Simulation summary

RhTeY (#216) was studied in PBE, where its unit cell volume equals 278.6 Å³ and its number of formula units Z equals 4.
Within MACE-MPA-0 (machine-learned potential), AlAuGa (#216) is found to have a unit cell volume of 228.4 Å³ and a number of atoms in the cell of 12.
HfIrSi (#62) was studied in PBEsol, where its unit cell volume equals 185.9 Å³, its number of formula units Z equals 4 and its volume per atom equals 15.49 Å³.
Within HSE06+D3(BJ), 3R-Ta2CS2 (R-3m) is found to have a unit cell volume (hexagonal axes) of 224.7 Å³, a number of atoms in the cell of 15 and a volume per atom of 14.98 Å³.
Within r2SCAN+rVV10, IrRuSe$_4$ (#14) is found to have a unit cell volume (12 atoms) of 213.8 Å³ and a volume per atom of 17.82 Å³.
Cd$_2$Mg$_5$S$_7$ (#160) was studied in r2SCAN, where its unit cell volume (hexagonal axes, 42 atoms) equals 983.0 Å³ and its volume per atom equals 23.41 Å³.
AgMgTlZr (#216) was studied in PBE, where its unit cell volume equals 339.2 Å³ and its number of atoms in the cell equals 16.
Be$_4$S$_5$Zn (#8) was studied in HSE06, where its unit cell volume equals 306.0 Å³ and its number of formula units Z equals 2.
Within r2SCANh, ordered ZnSn$_{0.5}$Si$_{0.5}$P$_2$ (#82) is found to have a unit cell volume (16 atoms) of 330.4 Å³.
Within r2SCAN+rVV10, CuTe$_8$V$_4$ (#216) is found to have a unit cell volume (Z = 4) of 1298 Å³.
Within r2SCAN+rVV10, C$_{22}$H$_{24}$CuN$_6$O$_{10}$ (#2) is found to have a unit cell volume of 590.3 Å³ and a number of atoms in the cell of 63.
Within PBEsol, H$_3$Li$_3$MoO$_3$ (#146) is found to have a unit cell volume (hexagonal axes) of 293.3 Å³, a number of formula units Z of 3 and a volume per atom of 9.778 Å³.